Crystal, Space group, Case, measured, Method, Remark, Result
Gd₆TeO₁₂, R-3, -, -, HSE06 hybrid DFT, -, calculated least direct gap 4.62 eV
Cs₄BiSbCl₁₂, I4₁/amd, -, -, r²SCAN+rVV10 shifted to the HSE06 gap, -, refractive index at 589 nm (across c) 1.76; refractive index at 589 nm (along c) 1.81
La₅Ga₂Sn₂, Cmce, -, -, r2SCAN meta-GGA, -, field gradient Vzz (Ga) -3.18 ×10²¹ V/m²; field gradient's asymmetry (Ga) 0.60; quadrupole coupling size (Ga) 13.2 MHz; highest NQR line (Ga) 6.96 MHz; field gradient Vzz (Sn) 11.6 ×10²¹ V/m²; field gradient's asymmetry (Sn) 0.08
K₂S₃, Cmc2₁, "K interstitial migration, ion charge: 1, path: the easiest that leads in all three directions", -, r²SCAN+rVV10 on a learned potential's paths, -, migration barrier in all three directions 0.77 eV
Bi₂In₄S₉, P-3c1, "substitutional Cr on the In site (CrIn), Wyckoff position 4d (1/3, 2/3, 0.02)", -, r²SCAN with HSE06 band edges, further charges may be stable, zero phonon line (hole capture at charge -1) 1.77 eV; relaxation energy (hole capture at charge -1) 0.32 eV; mean phonon energy (hole capture at charge -1) 30 meV; lower bound on the Huang Rhys factor (hole capture at charge -1) 10.6; classical barrier to nonradiative capture (hole capture at charge -1) 1.61 eV; emission peak if radiative (hole capture at charge -1) 1.44 eV
Ba₂AlGe, Amm2, -, -, r2SCAN meta-GGA, -, interband ε2 (3 eV) 12; interband ε2 (5 eV) 5.4
P3₂21 SiO₂(01-11) on top of P2₁/c La₂SiO₅(010), -, -, -, r²SCAN+rVV10, -, shortest distance across 1.67 Å
Sc4Co3In, P4/mmm, -, -, r2SCAN meta-GGA, -, interband ε2 (3 eV) 17; interband ε2 (5 eV) 9.4
Ba2Cu2AlF12, P-1, -, -, r2SCAN meta-GGA, -, "electrons per atom (filled shells, F 2p) 5.7; band centre from the valence band top (filled shells, F 2p) -3.64 eV"
Zn2Ge2AsP3, C2, holes, -, r²SCAN + SOC, -, Seebeck coefficient at 600 K (doping 1e+18 per cm³) 589 μV/K; Seebeck coefficient at 600 K (doping 1e+19 per cm³) 394 μV/K; Seebeck coefficient at 600 K (doping 1e+20 per cm³) 217 μV/K; Seebeck coefficient at 600 K (doping 1e+21 per cm³) 81 μV/K
CsAgHgTe2, C2/m, -, -, r²SCAN+rVV10, -, formation energy -0.54 eV/atom
LaYO₃, Ibca, -, -, r2SCAN meta-GGA, -, density 5.51 g/cm³; energy above competing phases 32 meV/atom; cohesive energy 7.06 eV/atom
Ca₂ZnRhO₆, P2₁/c, -, -, r2SCAN meta-GGA, -, mean Bader basin volume (Ca) 11.2 Å³; mean Bader basin volume (Zn) 8.3 Å³; mean Bader basin volume (Rh) 9.6 Å³; mean Bader basin volume (O) 12.3 Å³
CaRh₃SnGe, P-6m2, -, -, r2SCAN meta-GGA, -, resistivity times mean free path along worst axis 32.9 ×10⁻¹⁶ Ω m²
Sr₂LaInSe₅, Cmc2₁, -, -, r²SCAN+rVV10, -, bulk over shear modulus 1.93; longitudinal sound speed 3.59 km/s; transverse sound speed 1.99 km/s; mean sound speed 2.22 km/s; Debye temperature 216 K; minimum lattice thermal conductivity 0.45 W/(m K)
TaZn₂Ga₄, I4/mmm, -, -, r2SCAN meta-GGA, -, absorption of a small sphere in water (400 to 700 nm) 13 μm²/μm³; absorption of a small sphere in water (700 to 1350 nm) 6.0 μm²/μm³
ScHf₂As, Cmcm, -, -, OFR2, -, formation energy -0.68 eV/atom
BaLa₂Cu, P4mm, -, -, DFT (PBEsol), -, elastic constant C13 14.95 GPa; elastic constant C33 41.58 GPa; elastic constant C44 15.26 GPa; Drude plasma energy (mean over directions) 3.570 eV; Drude plasma energy (in the basal plane) 3.572 eV; Drude plasma energy (along c) 3.565 eV
HgSc₂S₄, Fd-3m, -, -, HSE06 hybrid DFT, -, calculated least direct gap 1.13 eV
Ba2Co(SeO3)2Cl2, Pnnm, -, -, r²SCAN+U, -, bulk modulus 54 GPa
Fe₃GaB, C2/m, -, -, r2SCAN meta-GGA, -, shear modulus 78.2 GPa; Young's modulus 202 GPa; Poisson ratio 0.29; density 7.47 g/cm³; hydrostatic bulk modulus 163 GPa; universal anisotropy index 0.50
Sc₆Sn₂Si, P-62m, -, -, r2SCAN meta-GGA, -, calculated band gap with spin-orbit coupling 0.00 eV
Zr₂Mn₂Zn₆CuHg, R3m, 1:1 superlattice, -, HSE06 hybrid DFT, doubtful: it includes the strain energy of another functional's geometry, formation energy -0.04 eV/atom
V₆AuGa, C2/m, -, -, r2SCAN meta-GGA, -, site moments (Au) 0.04 μB
CaMnFeF₆, P4₂nm, -, -, r²SCAN+U, -, Curie temperature 33 K; mean field temperature 52 K; Curie Weiss temperature -50 K; magnon bandwidth 6.7 meV; spin wave stiffness 104 meV Å²; exchange stiffness 0.34 pJ/m
Ca₂Ga₂S₅, P-3m1, -, -, BEEF-vdW, -, mean electron effective mass 0.22 m_e
SrPdH₂, R-3m, -, -, r2SCAN meta-GGA, -, density 4.716 g/cm³; mean distance to the nearest neighbour 1.867 Å; lattice constant a 4.250 Å; lattice constant c 13.24 Å; mean distance from the Sr site to its 6 nearest neighbours 2.516 Å
GaSe, -, "substitutional S on the Se site (SSe) (site 1 of 3) in a sheet, 1/18 substitution", -, r2SCAN meta-GGA, -, electron affinity 3.47 eV
BiRuSbO6, P-31c, -, -, r2SCAN meta-GGA, -, net magnetic moment 0.00 μB/atom
BaSrMgWO₆, F-43m, -, -, r2SCAN meta-GGA, -, electronic permittivity by r2SCAN 4.15
HfTiO₄, P1, -, "HfTiO4 (Pbcn): static permittivity = 33.3 (ceramic, quenched (high) form)", r2SCAN meta-GGA, -, static dielectric constant 35.5
Tl₂S₅, P2₁2₁2₁, -, -, r²SCAN and r²SCAN+rVV10, -, static dielectric constant 15.7